compound & space group & case & functional & remark & result & expt. \\
\hline
Li$_5$RhPd$_4$In$_6$ & F-43m & - & HSE & - & computed band gap E$_g$ 0.00 eV & - \\
hexagonal La2O3 & P-3m1 & La vacancy & r²SCAN & the host may rearrange around v_La(-1) & E(-/3-) - E$_{VBM}$ 0.71 eV & - \\
rhombohedral BaTiO3 & R3m & - & r²SCAN & doubtful: two programs disagree under PBEsol & static k value 38.8 & static permittivity = 500 (trigonal, 173 to 203 K, approximate, below 1e8 Hz) \\
CaZn$_2$Sb$_2$ & P-3m1 & - & r²SCAN+rVV10 shifted to the HSE06 gap & - & computed blueshift of the absorption onset from the bandgap 0.59 eV; lowest photon energy with direct absorption coefficient α$_{dir}$ ≥ 10 μm⁻¹ 2.15 eV; direct absorption coefficient at 589 nm 8.5 per μm; photovoltaic efficiency limit of a 0.5 μm film from direct optical transitions 10.8 % & - \\
BaCu$_2$Bi$_4$ & Cmmm & - & optB88-vdW & doubtful & density of electronic states g(E) within roughly 0.2 eV on either side of the Fermi level 0.450 states/eV per atom & - \\
Pmc21 AlGaN2(010) [wurtzite (10-10)] on I41/amd GdVO4(110) & - & - & r²SCAN+rVV10 with HSE06 band edges & 4f levels left out & hole barrier from AlGaN$_2$ into GdVO$_4$ 2.34 eV; electron barrier from GdVO$_4$ into AlGaN$_2$ 2.27 eV & - \\
Ir$_2$GaB & Cmcm & - & r²SCAN & elastically unstable & C$_{11}$ 447 GPa; C$_{12}$ 215 GPa; C$_{13}$ 127 GPa; C$_{22}$ 352 GPa; C$_{23}$ 160 GPa; C$_{33}$ 567 GPa & - \\
Ti$_5$Ru$_4$Pd & P4/mmm & - & r²SCAN & - & E$_{form}$ -0.75 eV/atom & - \\
K$_3$La$_2$NdO$_6$ & C2/m & - & r²SCAN shifted to the HSE06 gap & - & index of refraction at 589 nm for light polarized perpendicular to the ab-plane 1.80; index of refraction for a-polarized light (589 nm) 1.90; index of refraction along b at a wavelength of 589 nm 1.90 & - \\
ordered In$_{0.4}$Ga$_{0.6}$P$_{0.4}$Sb$_{0.6}$(0 1 0) surface & Cm & 6.4 Å slab & HISS+SOC & - & surface electron affinity (EA) 4.48 eV & - \\
MgZr$_3$Ti$_2$ & P4/mmm & - & HSE & - & B$_0$ 84 GPa & - \\
VNi$_4$Ru & Cmcm & - & r²SCAN & - & net magnetic moment μ 0.00 μ_B/atom & - \\
TiIr$_2$ & Cmmm & - & PET-MAD-S 1.6 (machine-learned potential) & - & B$_0$ 248 GPa & - \\
C$_{20}$H$_{20}$CoN$_6$O$_{10}$ & P-1 & - & HSE & - & computed minimum direct band gap 2.48 eV & - \\
AuSiTe & Pnma & - & r²SCAN+rVV10 & - & avg. Bader charge (Au) -0.61 e; avg. Bader charge (Si) 1.07 e; avg. Bader charge (Te) -0.45 e & - \\
yttrium oxyfluoride (YOF) & P2$_1$/c & native O interstitial (O$_\text{i}$) & r²SCAN with HSE06 band edges & - & E(2+/+) - E$_{VBM}$ 0.53 eV; E$_{CBM}$ - E(2+/+) 6.12 eV; E(+/0) - E$_{VBM}$ 0.86 eV; E$_{CBM}$ - E(+/0) 5.80 eV; E(0/2-) - E$_{VBM}$ 2.25 eV; E$_{CBM}$ - E(0/2-) 4.41 eV & - \\
La$_2$RhPdZn & P2$_1$/m & - & r²SCAN & - & ħω_p (intraband, unscreened) 2.83 eV; minimum unscreened plasma energy over polarizations 2.38 eV; energy of the lowest-lying plasmon 11.68 eV; solar energy absorption of an opaque layer 43 %; VLT (10 nm film) 26 %; energy width ΔE of the hyperbolic window 0.00 eV & - \\
Y$_2$CuAgSe$_4$ & C2/m & C2/m ordering, 0% unlike pairs & GGA-PBEsol & - & E$_{form}$ -1.21 eV/atom & - \\
InMo$_3$N$_5$ & Amm2 & - & r²SCAN & the magnetic order is undecided & maximum local moment m$_{max}$ 0.23 μB; net magnetization 0.02 T; magnitude of the spin polarisation P at the Fermi energy 13 %; min(E$_{non}$-FM) − E$_{FM}$ -1 meV per magnetic atom & - \\
TiPd6Al2 & C2/m & - & r²SCAN & - & Ti 3d PDOS at E$_F$ (states/eV/Ti atom) 0.90; Pd 4d PDOS at E$_F$ (states/eV/Pd atom) 0.27; Al 3p PDOS at E$_F$ (states/eV/Al atom) 0.42 & - \\
Y$_{11}$Ta$_5$O$_{28}$ & Pm & - & r²SCAN & - & bulk modulus divided by modulus of rigidity 1.93; longitudinal sound velocity v$_L$ 6.59 km/s; transverse elastic wave velocity v$_t$ 3.64 km/s; average elastic wave velocity v$_m$ 4.06 km/s; Debye temp. 515 K; amorphous limit of the lattice thermal conductivity 1.4 W/m·K & - \\
ordered CdSnSb$_{1.5}$P$_{0.5}$(0 0 1) surface & C2 & terminated by Cd over Sb & r²SCAN+rVV10 & - & WF 4.80 eV & - \\
ordered Ta$_{0.5}$Nb$_{1.5}$CN & P3m1 & - & GGA-PBEsol & - & B$_0$ 315 GPa & - \\
Mn$_3$Co$_2$ & R-3m & - & r²SCAN & - & density of electronic states at ε$_F$ 0.71 per eV per atom & - \\